Calculations on tetragonal BaSr₂AsN [P4/mmm, #123] with r2SCAN+rVV10 yield a volume of the conventional unit cell (Z = 1) of 139.2 Å³.
With PBE, we obtain for cubic Ho₃S₄ [I4̄3d, #220] a cell volume V of 564.5 Å³ and a number of formula units Z of 4.